DFT results

Calculations on monoclinic Cu2HfTe2Se in #12 with r²SCAN yield an energy offset between the first and second valence bands of 0.07 eV.

With r2SCAN+rVV10, we obtain for monoclinic C2H7NO2S in #14 an effective electron mass in the c direction of 0.68 m_e, a conduction-band effective mass along the bc-plane normal of 1.0 m_e and an electron effective mass along the b axis of 1.1 m_e.

Calculations on Y3AlSi2 in Pnma with r²SCAN yield a N_4d(E_F) of Y in states/(eV·Y atom) of 0.68, a N_3p(E_F) of Al in states/(eV·Al atom) of 0.15 and a N_3p(E_F) of Si in states/(eV·Si atom) of 0.10.

With r2SCAN with HSE06 band edges, we obtain for O vacancy in BiBO3 in P21/c (site 4e at 0.26 0.02 0.36, in the growth that favours it most) (remark: further charges may be stable) a formation energy (E_F = E_g/2) of 1.70 eV.

Calculations on the 119Sn Mössbauer spectrum of orthorhombic Sr3Pd4Sn4 in #71 with r²SCAN yield an average isomer shift relative to CaSnO3 or SnO2 of 1.87 mm/s.

Calculations on CaFe2O4-type SrIn2O4 (+0.8% biaxial strain parallel to (001)) with GGA-PBEsol yield a lowest zone-center optical phonon frequency (negative if imaginary) of 66.87 cm^-1, an ε_∞ (isotropic average) of 4.709 and a directionally averaged long-wavelength refractive index of 2.170.

With r2SCAN+rVV10 shifted to the HSE06 gap, we obtain for monoclinic ZrSe3 in #11 a n(589 nm, E ⊥ ab) of 3.20, a real part of the refractive index for E ∥ b at 589 nm of 4.02 and a refractive index n along [100] at λ = 589 nm of 4.06.

With r²SCAN, we obtain for tetragonal ZrNi2B2 in #139 a resistivity–mean free path product along the worst axis of 13.5 ×10⁻¹⁶ Ω m².

Calculations on monoclinic Mo6FeNi3N2 in #4 with r²SCAN yield a maximum on-site magnetic moment of 2.81 μ_B, a net magnetization of 0.21 T, an absolute spin polarisation at the Fermi level of 8 % and an energy advantage of parallel spin alignment over the best alternative arrangement of 4 meV per magnetic atom.

With r²SCAN, we obtain for a self-trapped hole in zinc-blende AlAs in F-43m (remark: no self-trapped carrier was found) a self-trapping energy of 0.00 eV.

With r²SCAN, we obtain for orthorhombic Na3HF2 in #71 (uniaxial [001] strain of -1.6%) a static dielectric constant κ of 5.5.

Calculations on orthorhombic CrTe2 in #64 with r2SCAN+rVV10 yield an exfoliation energy (E_exf) of 24.0 meV Å⁻², a per-atom exfoliation energy of 101 meV per atom, an interlayer binding energy without relaxation of the isolated layer of 30.4 meV Å⁻², an exfoliation energy from a more stable stacking of 25.3 meV Å⁻² and a density of states D(E_F) of the free-standing layer of 0.39 per eV per atom.